Computed values

Crystal  Space group  Method  Result
Zr3TaFe8  R3m, No. 160  r2SCAN meta-GGA  EFG tensor eigenvalue Vzz for Ta -1.26 ×10²¹ V/m²; asymmetry parameter of the electric field gradient at Ta 0.00; Ta quadrupolar coupling magnitude 96.8 MHz; highest nuclear quadrupole resonance frequency of tantalum 20.7 MHz
MgRh6Bi4  P-6m2, No. 187  r2SCAN meta-GGA  EFG tensor eigenvalue Vzz for Mg 0.03 ×10²¹ V/m²
WRuRhIr  Pmmm, No. 47  r2SCAN meta-GGA  EFG tensor eigenvalue Vzz for W 2.39 ×10²¹ V/m²; EFG tensor eigenvalue Vzz for Ru -2.02 ×10²¹ V/m²; asymmetry parameter of the electric field gradient at Ru 0.87; Ru quadrupolar coupling magnitude 22.4 MHz; highest nuclear quadrupole resonance frequency of ruthenium 6.06 MHz
FrRa2Co2F9  R3m, No. 160  r2SCAN+U  EFG tensor eigenvalue Vzz for Fr 10.7 ×10²¹ V/m²; asymmetry parameter of the electric field gradient at Fr 0.00
Ca2RuZnN  P4/mmm, No. 123  r2SCAN meta-GGA  EFG tensor eigenvalue Vzz for N -4.73 ×10²¹ V/m²; asymmetry parameter of the electric field gradient at N 0.00; N quadrupolar coupling magnitude 2.34 MHz; highest nuclear quadrupole resonance frequency of nitrogen 1.75 MHz
Ca2PdAu  P4/mmm, No. 123  r2SCAN meta-GGA  EFG tensor eigenvalue Vzz for Ca 0.12 ×10²¹ V/m²; asymmetry parameter of the electric field gradient at Ca 0.00; Ca quadrupolar coupling magnitude 0.115 MHz; highest nuclear quadrupole resonance frequency of calcium 0.025 MHz; EFG tensor eigenvalue Vzz for Pd 0.68 ×10²¹ V/m²; asymmetry parameter of the electric field gradient at Pd 0.00
alpha-dimagnesium tricarbide  -  r2SCAN meta-GGA  EFG tensor eigenvalue Vzz for Mg 1.24 ×10²¹ V/m²; asymmetry parameter of the electric field gradient at Mg 0.06; Mg quadrupolar coupling magnitude 5.97 MHz; highest nuclear quadrupole resonance frequency of magnesium 1.79 MHz
rhodium monosilicide  P2_1/c, No. 14  r2SCAN meta-GGA  EFG tensor eigenvalue Vzz for Rh 4.56 ×10²¹ V/m²; asymmetry parameter of the electric field gradient at Rh 0.95; EFG tensor eigenvalue Vzz for Si -2.97 ×10²¹ V/m²; asymmetry parameter of the electric field gradient at Si 0.86
AuGeS  Pca2_1, No. 29  r2SCAN meta-GGA  EFG tensor eigenvalue Vzz for Ge 1.88 ×10²¹ V/m²; asymmetry parameter of the electric field gradient at Ge 0.61; Ge quadrupolar coupling magnitude 8.92 MHz; highest nuclear quadrupole resonance frequency of germanium 1.44 MHz; EFG tensor eigenvalue Vzz for S -4.94 ×10²¹ V/m²; asymmetry parameter of the electric field gradient at S 0.41
CaRuPF  P4/nmm, No. 129  r2SCAN meta-GGA  EFG tensor eigenvalue Vzz for Ca -0.12 ×10²¹ V/m²; asymmetry parameter of the electric field gradient at Ca 0.00; Ca quadrupolar coupling magnitude 0.117 MHz; highest nuclear quadrupole resonance frequency of calcium 0.025 MHz; EFG tensor eigenvalue Vzz for Ru 6.31 ×10²¹ V/m²; asymmetry parameter of the electric field gradient at Ru 0.00
Cu2SnV3(PO4)6  P1, No. 1  r2SCAN+U  EFG tensor eigenvalue Vzz for Sn 0.64 ×10²¹ V/m²; asymmetry parameter of the electric field gradient at Sn 0.97
Tl2InAlF6  R-3, No. 148  r2SCAN meta-GGA  EFG tensor eigenvalue Vzz for Tl -3.08 ×10²¹ V/m²; asymmetry parameter of the electric field gradient at Tl 0.00; EFG tensor eigenvalue Vzz for In 1.13 ×10²¹ V/m²; asymmetry parameter of the electric field gradient at In 0.00; In quadrupolar coupling magnitude 21.1 MHz; highest nuclear quadrupole resonance frequency of indium 3.52 MHz
La4Sb2PS  P2/m, No. 10  r2SCAN+rVV10  EFG tensor eigenvalue Vzz for P -0.52 ×10²¹ V/m²; asymmetry parameter of the electric field gradient at P 0.77; EFG tensor eigenvalue Vzz for S -0.95 ×10²¹ V/m²; asymmetry parameter of the electric field gradient at S 0.70; S quadrupolar coupling magnitude 1.59 MHz; highest nuclear quadrupole resonance frequency of sulfur 0.857 MHz
ZrAgAl  Cmcm, No. 63  r2SCAN meta-GGA  EFG tensor eigenvalue Vzz for Al 1.76 ×10²¹ V/m²; asymmetry parameter of the electric field gradient at Al 0.12; Al quadrupolar coupling magnitude 6.24 MHz; highest nuclear quadrupole resonance frequency of aluminum 1.87 MHz
C5H14N2O7Se2V  P2_1, No. 4  r2SCAN+rVV10  EFG tensor eigenvalue Vzz for V 7.28 ×10²¹ V/m²; asymmetry parameter of the electric field gradient at V 0.06; V quadrupolar coupling magnitude 9.15 MHz; highest nuclear quadrupole resonance frequency of vanadium 1.96 MHz
BaAuSn2As  Cmcm  r2SCAN+rVV10  EFG tensor eigenvalue Vzz for As 29.9 ×10²¹ V/m²; asymmetry parameter of the electric field gradient at As 0.05; As quadrupolar coupling magnitude 225 MHz; highest nuclear quadrupole resonance frequency of arsenic 112 MHz
FrBiMnCl6  P312, No. 149  r2SCAN+U+rVV10  EFG tensor eigenvalue Vzz for Fr -13.6 ×10²¹ V/m²; asymmetry parameter of the electric field gradient at Fr 0.00; EFG tensor eigenvalue Vzz for Bi 1.41 ×10²¹ V/m²; asymmetry parameter of the electric field gradient at Bi 0.00; Bi quadrupolar coupling magnitude 14.4 MHz; highest nuclear quadrupole resonance frequency of bismuth 2.41 MHz
YMn2AlO2(BO3)2  Pc, No. 7  r2SCAN+U  EFG tensor eigenvalue Vzz for Y -8.02 ×10²¹ V/m²; asymmetry parameter of the electric field gradient at Y 0.96; EFG tensor eigenvalue Vzz for Al 2.30 ×10²¹ V/m²; asymmetry parameter of the electric field gradient at Al 0.42; Al quadrupolar coupling magnitude 8.14 MHz; highest nuclear quadrupole resonance frequency of aluminum 2.37 MHz
SrRhIrSn2  P4/nmm, No. 129  r2SCAN meta-GGA  EFG tensor eigenvalue Vzz for Sr 1.14 ×10²¹ V/m²; asymmetry parameter of the electric field gradient at Sr 0.00; Sr quadrupolar coupling magnitude 8.40 MHz; highest nuclear quadrupole resonance frequency of strontium 1.40 MHz; EFG tensor eigenvalue Vzz for Rh -3.31 ×10²¹ V/m²; asymmetry parameter of the electric field gradient at Rh 0.00
KEuSiS4  P2_1, No. 4  r2SCAN meta-GGA  EFG tensor eigenvalue Vzz for K 0.87 ×10²¹ V/m²; asymmetry parameter of the electric field gradient at K 0.41; K quadrupolar coupling magnitude 1.27 MHz; highest nuclear quadrupole resonance frequency of potassium 0.652 MHz; EFG tensor eigenvalue Vzz for Si -0.89 ×10²¹ V/m²; asymmetry parameter of the electric field gradient at Si 0.53
Cr2FeIr6  Fmmm, No. 69  r2SCAN meta-GGA  EFG tensor eigenvalue Vzz for Cr -2.01 ×10²¹ V/m²; asymmetry parameter of the electric field gradient at Cr 0.02; Cr quadrupolar coupling magnitude 7.29 MHz; highest nuclear quadrupole resonance frequency of chromium 3.65 MHz; EFG tensor eigenvalue Vzz for Fe -1.60 ×10²¹ V/m²
NdPd2As2  I4/mmm, No. 139  r2SCAN meta-GGA  EFG tensor eigenvalue Vzz for As 14.8 ×10²¹ V/m²; asymmetry parameter of the electric field gradient at As 0.00; As quadrupolar coupling magnitude 111 MHz; highest nuclear quadrupole resonance frequency of arsenic 55.7 MHz
Y2Ir5InB2  P4/mbm, No. 127  r2SCAN meta-GGA  EFG tensor eigenvalue Vzz for Y 5.59 ×10²¹ V/m²; asymmetry parameter of the electric field gradient at Y 0.47; EFG tensor eigenvalue Vzz for In 8.72 ×10²¹ V/m²; asymmetry parameter of the electric field gradient at In 0.00; In quadrupolar coupling magnitude 163 MHz; highest nuclear quadrupole resonance frequency of indium 27.1 MHz
ZnC4N4H2S6  Pbcn  r2SCAN+rVV10  EFG tensor eigenvalue Vzz for Zn 0.46 ×10²¹ V/m²; asymmetry parameter of the electric field gradient at Zn 0.72; Zn quadrupolar coupling magnitude 1.36 MHz; highest nuclear quadrupole resonance frequency of zinc 0.377 MHz; EFG tensor eigenvalue Vzz for H 3.02 ×10²¹ V/m²; asymmetry parameter of the electric field gradient at H 0.19
ZrCu3Ge2  C2/m, No. 12  r2SCAN meta-GGA  EFG tensor eigenvalue Vzz for Zr 2.63 ×10²¹ V/m²; asymmetry parameter of the electric field gradient at Zr 0.19; Zr quadrupolar coupling magnitude 11.2 MHz; highest nuclear quadrupole resonance frequency of zirconium 3.34 MHz
C10H13CuN3O7  P-1, No. 2  r2SCAN+rVV10  EFG tensor eigenvalue Vzz for Cu -12.7 ×10²¹ V/m²; asymmetry parameter of the electric field gradient at Cu 0.15; Cu quadrupolar coupling magnitude 67.7 MHz; highest nuclear quadrupole resonance frequency of copper 34.0 MHz
Tl2MgMnBr6  P2_1/c, No. 14  r2SCAN+U+rVV10  EFG tensor eigenvalue Vzz for Tl 3.75 ×10²¹ V/m²; asymmetry parameter of the electric field gradient at Tl 0.94; EFG tensor eigenvalue Vzz for Mg -0.119 ×10²¹ V/m²; asymmetry parameter of the electric field gradient at Mg 0.56; Mg quadrupolar coupling magnitude 0.573 MHz; highest nuclear quadrupole resonance frequency of magnesium 0.163 MHz
Y2Rh3Sb  P63/mmc  r2SCAN meta-GGA  EFG tensor eigenvalue Vzz for Y 0.75 ×10²¹ V/m²; asymmetry parameter of the electric field gradient at Y 0.00; EFG tensor eigenvalue Vzz for Rh -5.89 ×10²¹ V/m²; asymmetry parameter of the electric field gradient at Rh 0.04; EFG tensor eigenvalue Vzz for Sb -2.38 ×10²¹ V/m²; asymmetry parameter of the electric field gradient at Sb 0.00
NaCd2InTe4  I-42m  r2SCAN+rVV10  EFG tensor eigenvalue Vzz for In -1.35 ×10²¹ V/m²; asymmetry parameter of the electric field gradient at In 0.00; In quadrupolar coupling magnitude 25.2 MHz; highest nuclear quadrupole resonance frequency of indium 4.20 MHz; EFG tensor eigenvalue Vzz for Te -30.4 ×10²¹ V/m²; asymmetry parameter of the electric field gradient at Te 0.55
cubic double perovskite strontium zinc tungstate  -  r2SCAN meta-GGA  EFG tensor eigenvalue Vzz for Sr 0.00 ×10²¹ V/m²; EFG tensor eigenvalue Vzz for Zn 0.00 ×10²¹ V/m²; EFG tensor eigenvalue Vzz for W 0.00 ×10²¹ V/m²; EFG tensor eigenvalue Vzz for O 1.97 ×10²¹ V/m²; asymmetry parameter of the electric field gradient at O 0.00; O quadrupolar coupling magnitude 1.22 MHz
BaAuAl2Si  I4mm, No. 107  r2SCAN meta-GGA  EFG tensor eigenvalue Vzz for Ba 6.76 ×10²¹ V/m²; asymmetry parameter of the electric field gradient at Ba 0.00; Ba quadrupolar coupling magnitude 38.6 MHz; highest nuclear quadrupole resonance frequency of barium 19.3 MHz; EFG tensor eigenvalue Vzz for Al 2.05 ×10²¹ V/m²; asymmetry parameter of the electric field gradient at Al 0.63
Bi4SnS7  Cm, No. 8  r2SCAN+rVV10  EFG tensor eigenvalue Vzz for Sn -2.62 ×10²¹ V/m²; asymmetry parameter of the electric field gradient at Sn 0.12